Calculated properties

Crystal  Space group  Theory  Remark  Result
Hg₄CdTeSe₄  I4̄m2  r²SCAN + SOC  The undoped crystal's own electrons and holes change the coefficient by 10 μV/K or more up to 10¹⁹ per cm³ at 300 K, up to 10²⁰ at 600 K and up to 10²⁰ at 900 K, and the second set's often at heavier doping and lower temperature too. Those values, of which some even have their sign reversed, hang on the gap, and on giving electrons and holes the same relaxation time. r2SCAN can close a real gap  n_i at 300 K 2.8e+18 per cm³; n_i at 600 K 9.4e+18 per cm³; n_i at 900 K 1.9e+19 per cm³
TlMo₃Te₃  P6₃/m  r²SCAN + SOC  The undoped crystal's own electrons and holes change the coefficient by 10 μV/K or more up to 10²⁰ per cm³ at 300 K, up to 10²⁰ at 600 K and up to 10²⁰ at 900 K, and the second set's often at heavier doping and lower temperature too. Those values, of which some even have their sign reversed, hang on the overlap, and on giving electrons and holes the same relaxation time. r2SCAN can close a real gap. HSE06 gives these bands no gap  n_i at 300 K 5.4e+19 per cm³; n_i at 600 K 9.1e+19 per cm³; n_i at 900 K 1.5e+20 per cm³
PrZn₃P₃  P6₃/mmc  DFT-HSE06  -  n_i at 300 K 3e+15 per cm³; n_i at 600 K 7.6e+17 per cm³; n_i at 900 K 6.5e+18 per cm³
Ba2PtO3  Immm  HSE06 + SOC  -  n_i at 900 K 8.5e+15 per cm³
SrCd₂Sb₂  P3̄m1  r²SCAN + SOC  The undoped crystal's own electrons and holes change the coefficient by 10 μV/K or more up to 10¹⁸ per cm³ at 300 K, up to 10¹⁹ at 600 K and up to 10¹⁹ at 900 K, and the second set's often at heavier doping and lower temperature too. Those values, of which some even have their sign reversed, hang on the gap, and on giving electrons and holes the same relaxation time. r2SCAN usually makes a gap too narrow. HSE06 gives these bands a gap of 0.40 eV  n_i at 300 K 1.1e+17 per cm³; n_i at 600 K 2.4e+18 per cm³; n_i at 900 K 8.9e+18 per cm³
La₃SbN₂  Pmmn  r²SCAN + SOC  The undoped crystal's own electrons and holes change the coefficient by 10 μV/K or more up to 10¹⁸ per cm³ at 300 K, up to 10¹⁹ at 600 K and up to 10²⁰ at 900 K, and the second set's often at heavier doping and lower temperature too. Those values hang on the gap, and on giving electrons and holes the same relaxation time. r2SCAN usually makes a gap too narrow. HSE06 gives these bands a gap of 0.25 eV  n_i at 300 K 4.9e+17 per cm³; n_i at 600 K 5.6e+18 per cm³; n_i at 900 K 1.7e+19 per cm³
In₂F₃  C2/m  r²SCAN + SOC  -  n_i at 600 K 3.1e+14 per cm³; n_i at 900 K 3.6e+16 per cm³
ZnGa₂Te₃Se  P1  r²SCAN + SOC  -  n_i at 600 K 1.7e+14 per cm³; n_i at 900 K 2e+16 per cm³
Sr₂PdF₆  Cmce  r²SCAN + SOC  The holes are so heavy that they may hop rather than move in bands, which the calculation assumes  n_i at 900 K 2.9e+16 per cm³
Li₇Ge₂  Cmmm  r²SCAN + SOC  The undoped crystal's own electrons and holes change the coefficient by 10 μV/K or more up to 10²¹ per cm³ at 300 K, up to 10²¹ at 600 K and up to 10²¹ at 900 K, and the second set's often at heavier doping and lower temperature too. Those values, of which some even have their sign reversed, hang on the overlap, and on giving electrons and holes the same relaxation time. r2SCAN can close a real gap. HSE06 gives these bands no gap  n_i at 300 K 1.5e+21 per cm³; n_i at 600 K 1.5e+21 per cm³; n_i at 900 K 1.5e+21 per cm³
Cu₂MgSnS₄  I4̄2m  HSE06 + SOC  -  n_i at 900 K 6.4e+15 per cm³
Cd₄Te₃S  Pmm2  r²SCAN + SOC  The undoped crystal's own electrons and holes change the coefficient by 10 μV/K or more up to 10¹⁸ per cm³ at 900 K, and the second set's often at heavier doping and lower temperature too. Those values hang on the gap, and on giving electrons and holes the same relaxation time. r2SCAN usually makes a gap too narrow. HSE06 gives these bands a gap of 1.15 eV  n_i at 600 K 4.5e+15 per cm³; n_i at 900 K 1.3e+17 per cm³
Bi₂Te₂Se  P2₁/m  HSE06 + SOC  -  n_i at 300 K 9.1e+17 per cm³; n_i at 600 K 1.5e+19 per cm³; n_i at 900 K 5.6e+19 per cm³
La₆Ge₃S₁₄  P3  HSE06 + SOC  -  n_i at 900 K 1.5e+15 per cm³
Cd₃Te₂S  P3m1  r²SCAN + SOC  The undoped crystal's own electrons and holes change the coefficient by 10 μV/K or more up to 10¹⁸ per cm³ at 600 K and up to 10¹⁹ at 900 K, and the second set's often at heavier doping and lower temperature too. Those values, of which some even have their sign reversed, hang on the gap, and on giving electrons and holes the same relaxation time. r2SCAN usually makes a gap too narrow. HSE06 gives these bands a gap of 0.70 eV  n_i at 300 K 3.9e+15 per cm³; n_i at 600 K 3.5e+17 per cm³; n_i at 900 K 2.1e+18 per cm³
Hf2ZrNi4Bi2Sb2  I-42m  r²SCAN + SOC  The undoped crystal's own electrons and holes change the coefficient by 10 μV/K or more up to 10¹⁸ per cm³ at 600 K and up to 10¹⁹ at 900 K, and the second set's often at heavier doping and lower temperature too. Those values, of which some even have their sign reversed, hang on the gap, and on giving electrons and holes the same relaxation time. HSE06 gives these bands a gap of 0.61 eV  n_i at 300 K 5.2e+14 per cm³; n_i at 600 K 4.5e+17 per cm³; n_i at 900 K 6.4e+18 per cm³
InAlSe₂  C2/c  HSE06 + SOC  -  n_i at 300 K 1.4e+14 per cm³; n_i at 600 K 9.6e+16 per cm³; n_i at 900 K 1.1e+18 per cm³
SrTe₂  I4/mcm  HSE06 + SOC  -  n_i at 600 K 2.2e+16 per cm³; n_i at 900 K 6.7e+17 per cm³
CuInSeS  I2₁2₁2₁  HSE06 + SOC  -  n_i at 600 K 1.6e+15 per cm³; n_i at 900 K 7.9e+16 per cm³
trigonal GeSb₄Te₇  -  r²SCAN + SOC  The undoped crystal's own electrons and holes change the coefficient by 10 μV/K or more up to 10¹⁸ per cm³ at 300 K, up to 10¹⁹ at 600 K and up to 10²⁰ at 900 K, and the second set's often at heavier doping and lower temperature too. Those values hang on the gap, and on giving electrons and holes the same relaxation time. r2SCAN usually makes a gap too narrow. HSE06 gives these bands a gap of 0.10 eV  n_i at 300 K 7.3e+17 per cm³; n_i at 600 K 6.1e+18 per cm³; n_i at 900 K 2.3e+19 per cm³
Ir2S3  Pbcn  r²SCAN + SOC  The undoped crystal's own electrons and holes change the coefficient by 10 μV/K or more up to 10¹⁸ per cm³ at 900 K, and the second set's often at heavier doping and lower temperature too. Those values hang on the gap, and on giving electrons and holes the same relaxation time. r2SCAN usually makes a gap too narrow  n_i at 600 K 1e+16 per cm³; n_i at 900 K 6.6e+17 per cm³
SrAu2GeSe4  I222  r²SCAN + SOC  The undoped crystal's own electrons and holes change the coefficient by 10 μV/K or more up to 10¹⁸ per cm³ at 900 K, and the second set's often at heavier doping and lower temperature too. Those values hang on the gap, and on giving electrons and holes the same relaxation time. r2SCAN usually makes a gap too narrow. HSE06 gives these bands a gap of 1.11 eV  n_i at 600 K 3.6e+16 per cm³; n_i at 900 K 7.1e+17 per cm³
Na₂YbCdSb₂  Pmc2₁  r²SCAN + SOC  The undoped crystal's own electrons and holes change the coefficient by 10 μV/K or more up to 10²¹ per cm³ at 300 K, up to 10²¹ at 600 K and up to 10²¹ at 900 K, and the second set's often at heavier doping and lower temperature too. Those values, of which some even have their sign reversed, hang on the overlap, and on giving electrons and holes the same relaxation time. r2SCAN can close a real gap. HSE06 gives these bands a gap of 0.68 eV; The holes are so heavy that they may hop rather than move in bands, which the calculation assumes  n_i at 300 K 1.9e+20 per cm³; n_i at 600 K 5.5e+20 per cm³; n_i at 900 K 1e+21 per cm³
InSeF  C2/m  r²SCAN + SOC  -  n_i at 900 K 9.9e+15 per cm³